Computed values

We ran DFT-r2SCAN on tetragonal lithium nitridotungstate in P4₂/nmc and found that its Frohlich coupling (hole) is 2.0 and its Frohlich coupling (electron) is 2.0.

We ran DFT-r2SCAN on orthorhombic Rb₂HgS₂ in Pbcm and found that its Frohlich coupling (hole) is 8.7 and its Frohlich coupling (electron) is 3.3.